Calculated properties

Q: What does r2SCAN+rVV10 give for amorphous titanium tantalum niobium barium oxide (Ti0.61Ta0.28Nb0.06Ba0.05O2.12) (remark: a learned potential made the glass)?
A: The harmonic specific heat at 500 K is 0.541 J/(g K) and the harmonic specific heat at 600 K is 0.562 J/(g K).

Task: estimate the MS0 result for Fe3Cu3Sb2As (P-6) (remark: not the ground state).
Answer: average DOS within approximately ±0.2 eV of the Fermi level 0.366 states/eV per atom, spin polarisation of the electronic states near the Fermi level 14.37 % and maximum local spin moment 2.810 Bohr magnetons

Q: What does r2SCAN+U give for ZnNiO2 (No. 166) (at 300 K)?
A: The κL along a is 12 W/m-K, the lattice thermal conductivity κl in the b direction is 12 W/m-K and the κph ∥ c is 12 W/m-K.

Task: estimate the r2SCAN+U shifted to the HSE06 gap result for Zn2VO(PO4)2 (No. 108).
Answer: ordinary refractive index at 589 nm 1.66 and refractive index for 589 nm light polarised parallel to the c-axis 1.75

Q: What does r2SCAN give for Fr2Th(AsO4)2 (No. 141)?
A: The energy above the ground-state hull is 0.0 meV/atom, the crystallographic density Dx is 6.20 g/cm^3 and the DFT+SOC formation energy is -2.263 eV per atom.

Q: What does r2SCAN give for Nb12Au3Al (No. 47)?
A: The average Bader volume per Nb atom is 16.6 Å3, the average Bader volume per Au atom is 22.8 Å3 and the average Bader volume per Al atom is 14.9 Å3.

Q: What does PBEsol give for BaMgCu2P2 (P-3m1) (-0.5% biaxial strain in the (11-20) plane)?
A: The cell volume per atom is 18.0 Å^3/atom.

Task: estimate the HSE06 + spin-orbit coupling result for holes in NaSrP (No. 189).
Answer: Seebeck coefficient S at T = 900 K and doping concentration 1e+18 cm⁻³ 701 μV/K, Seebeck coefficient S at T = 900 K and doping concentration 1e+19 cm⁻³ 504 μV/K, Seebeck coefficient S at T = 900 K and doping concentration 1e+20 cm⁻³ 318 μV/K and Seebeck coefficient S at T = 900 K and doping concentration 1e+21 cm⁻³ 184 μV/K

Q: What does r2SCAN+rVV10 with HSE06 band edges give for Hg on Cs's site in CsLiHgTe2 (I-4m2) (in the growth that favours it most) (remark: further charges may be stable)?
A: The ΔHf (EF = E_VBM + Eg/2) is 0.59 eV.

Q: What does r2SCAN give for Ti2MnFeRuCu (No. 129)?
A: The crystallographic density Dx is 7.52 g/cm^3, the E_hull (compound itself excluded from the hull) is 70 meV/atom, the cohesive energy is 4.90 eV per atom and the DOS at EF is 0.56 per eV per atom.

Q: What does Slack's formula on r2SCAN's elastic constants give for Cs2SmReN4 (No. 31)?
A: The κL (Slack, 300 K) is 0.7 W/m-K.

Q: What does r2SCAN give for Mg5In2 (Ibam)?
A: The imaginary dielectric function ε2 (interband only) at 3 eV is 8.4 and the imaginary dielectric function ε2 (interband only) at 5 eV is 1.4.

Q: What does rVV10 give for a sheet of Ti2MnTe6 (C2/m) (2 layers)?
A: The energy of cleavage is 0.47 J m⁻².

Task: estimate the r2SCAN+U result for RbK2PuI8 (No. 2).
Answer: magnetic moment 0.00 Bohr magnetons per atom

Q: What does r2SCAN+D4 give for Ba2NiWO6 (barium nickel tungstate) (No. 225)?
A: The enthalpy of formation is -2.66 eV per atom.

Q: What does PBEsol give for WO3 (tungstia) (No. 60) (at 9 GPa)?
A: The lowest zone-center optical phonon frequency (negative if imaginary) is -90.35 cm^-1.

Task: estimate the r2SCAN result for MoTc6N (No. 148).
Answer: K0 316 GPa

Q: What does LDA give for RbLi2AsBr6 (R-3)?
A: The direction-averaged hole mass mh (harmonic mean) is 2.504 m_0.

Task: estimate the PBEsol result for Au4Ge (P4/nbm).
Answer: average DOS within approximately ±0.2 eV of the Fermi level 0.233 states/eV per atom

In experiments on RuS2 (Pa-3), the band gap is 1.3 eV.
Q: What does HSE03 give for RuS2 (Pnnm)?
A: The calculated band gap is 1.75 eV.

Q: What does r2SCAN give for a neutral Au vacancy defect in Sc2Mg2Cu2AuZn (No. 115) (Au-rich)?
A: The unrelaxed formation energy E_f is 2.19 eV and the change in net magnetic moment is 0.0 Bohr magnetons.

Task: estimate the r2SCAN+rVV10 result for Li2PbGeTe4 (Cm).
Answer: tellurium 5s occupation number per atom 1.8, occupied Te 5s band center relative to the valence band maximum -10.65 eV, tellurium 5p occupation number per atom 4.5 and occupied Te 5p band center relative to the valence band maximum -2.05 eV

Q: What does r2SCAN+rVV10 give for the orthorhombic NbB(010)/orthorhombic AuSn4(010) interface?
A: The interfacial work of separation is 2.88 J m⁻², the minimum atom–atom distance between film and substrate is 2.73 Å and the contact potential difference Φ(film) − Φ(substrate) is -0.360 eV.

Q: What does r2SCAN+rVV10 give for Ni2Te3Se (C2/m)?
A: The unscreened free-carrier plasma energy ħω_p is 4.19 eV, the minimum principal-axis bare plasma energy ħω_p,min is 4.09 eV, the lowest plasmon frequency is 18.85 eV, the Q_LSP (−ε′/ε″) at 633 nm is 0.47, the solar absorptance of an opaque sample is 34 % and the fraction of daylight transmitted by a 10-nm-thick film is 24 %.

Task: estimate the HSE03 result for MgCd2ZnSe4 (No. 160).
Answer: K0 51 GPa

Q: What does r2SCAN give for GaIn3N3As (No. 156)?
A: The a is 3.606 Å, the lattice parameter c is 12.18 Å, the crystallographic density Dx is 6.430 g/cm^3 and the avg. NN distance rNN is 2.151 Å.

Q: What does HSE06 + spin-orbit coupling give for Al2Te5 (I4/m)?
A: The intrinsic Seebeck coefficient at 900 K with DOS scattering is -606 μV/K.

Q: What does r2SCAN give for a Mo–O defect pair (Mo_W–O_S) in 2H-tungsten(IV) sulfide (No. 194)?
A: The binding energy (Mo_W⁰ + O_S⁰ → (Mo_W-O_S)⁰, > 0 is attractive) is -0.04 eV.

Task: estimate the r2SCAN result for KYHP3O10 (P-1).
Answer: energy above the ground-state hull 0.0 meV/atom, cohesive energy 5.49 eV per atom and crystallographic density Dx 3.08 g/cm^3

Task: estimate the r2SCAN result for HfZr2Si2 (110) (No. 127) (outermost layer Zr, subsurface 2 Hf).
Answer: work function 3.91 eV

Task: estimate the HSE06 + spin-orbit coupling result for holes in ScPtBi (No. 216).
Answer: maximum power factor divided by relaxation time at 300 K 3.7 ×10¹⁰ W/(m K² s), maximum power factor divided by relaxation time at 600 K 10 ×10¹⁰ W/(m K² s) and maximum power factor divided by relaxation time at 900 K 21 ×10¹⁰ W/(m K² s)

Q: What does r2SCAN give for Mg3InN (No. 221)?
A: The magnetic moment is 0.00 Bohr magnetons per atom.